Computed values

Task: estimate the r2SCAN+rVV10 result for triclinic C5H16N2O11S2U (space group P-1, No. 2).
Answer: n(S 3p) per atom summed over filled states 1.2 and normalized first moment of the occupied S 3p projected density of states about the VBM -5.87 eV

Q: What does r²SCAN give for trigonal GeSiO4 (space group P3_121, No. 152)?
A: The n(O 2p) per atom summed over filled states is 5.1 and the normalized first moment of the occupied O 2p projected density of states about the VBM is -2.27 eV.

Q: What does r2SCAN+rVV10 give for BiC3N3H6S6 (space group P-1)?
A: The n(Bi 6s) per atom summed over filled states is 2.0, the normalized first moment of the occupied Bi 6s projected density of states about the VBM is -9.48 eV, the n(Bi 6p) per atom summed over filled states is 1.9, the normalized first moment of the occupied Bi 6p projected density of states about the VBM is -3.05 eV, the n(C 2p) per atom summed over filled states is 2.0 and the normalized first moment of the occupied C 2p projected density of states about the VBM is -5.20 eV.

Q: What does r²SCAN give for hexagonal Ti4CuInC2 (space group P-6m2, No. 187)?
A: The n(In 5p) per atom summed over filled states is 2.4, the occupied In 5p band center relative to the Fermi level is -2.99 eV, the n(C 2p) per atom summed over filled states is 3.4 and the occupied C 2p band center relative to the Fermi level is -3.52 eV.

Q: What does r2SCAN+U give for trigonal KLaPuCl6 (space group P-31c, No. 163)?
A: The n(Pu 6d) per atom summed over filled states is 1.0, the normalized first moment of the occupied Pu 6d projected density of states about the VBM is -5.80 eV, the n(Pu 5f) per atom summed over filled states is 5.9, the normalized first moment of the occupied Pu 5f projected density of states about the VBM is -0.36 eV, the n(Cl 3p) per atom summed over filled states is 5.4 and the normalized first moment of the occupied Cl 3p projected density of states about the VBM is -5.48 eV.

Q: What does r²SCAN give for orthorhombic TaCo6Ga5 (space group Cmmm, No. 65)?
A: The n(Ga 4p) per atom summed over filled states is 2.4 and the occupied Ga 4p band center relative to the Fermi level is -4.58 eV.

Q: What does r²SCAN give for monoclinic Ba5CaAg4 (space group C2/m, No. 12)?
A: The n(Ba 5p) per atom summed over filled states is 6.0, the occupied Ba 5p band center relative to the Fermi level is -14.65 eV, the n(Ag 4d) per atom summed over filled states is 9.9 and the occupied Ag 4d band center relative to the Fermi level is -5.02 eV.

Task: estimate the r2SCAN+U result for Mn2Ti3Sn(PO4)6 (space group R3).
Answer: n(Sn 5p) per atom summed over filled states 0.9, normalized first moment of the occupied Sn 5p projected density of states about the VBM -8.54 eV, n(P 3p) per atom summed over filled states 1.0, normalized first moment of the occupied P 3p projected density of states about the VBM -7.78 eV, n(O 2p) per atom summed over filled states 5.0 and normalized first moment of the occupied O 2p projected density of states about the VBM -5.52 eV

Q: What does r²SCAN give for orthorhombic Ca3AgIn2 (space group Cmmm, No. 65)?
A: The n(Ag 4d) per atom summed over filled states is 9.9, the occupied Ag 4d band center relative to the Fermi level is -4.86 eV, the n(In 5s) per atom summed over filled states is 1.6, the occupied In 5s band center relative to the Fermi level is -5.27 eV, the n(In 5p) per atom summed over filled states is 2.9 and the occupied In 5p band center relative to the Fermi level is -1.59 eV.

Q: What does r2SCAN+rVV10 give for C14H16CdCl4N2 (space group P21/c)?
A: The n(C 2p) per atom summed over filled states is 2.8, the normalized first moment of the occupied C 2p projected density of states about the VBM is -4.83 eV, the n(Cl 3p) per atom summed over filled states is 5.7 and the normalized first moment of the occupied Cl 3p projected density of states about the VBM is -1.71 eV.

Q: What does r2SCAN+U give for Ce2BrCl5 (space group Pm)?
A: The n(Ce 5d) per atom summed over filled states is 1.5, the n(Ce 4f) per atom summed over filled states is 1.2, the normalized first moment of the occupied Ce 4f projected density of states about the VBM is -0.19 eV, the n(Br 4p) per atom summed over filled states is 5.3, the normalized first moment of the occupied Br 4p projected density of states about the VBM is -2.13 eV and the n(Cl 3p) per atom summed over filled states is 5.4.

Task: estimate the r2SCAN+U result for InVF6 (space group R-3).
Answer: n(In 5s) per atom summed over filled states 0.4, normalized first moment of the occupied In 5s projected density of states about the VBM -7.52 eV, n(In 5p) per atom summed over filled states 0.5, normalized first moment of the occupied In 5p projected density of states about the VBM -5.81 eV, n(V 3d) per atom summed over filled states 2.9 and normalized first moment of the occupied V 3d projected density of states about the VBM -2.25 eV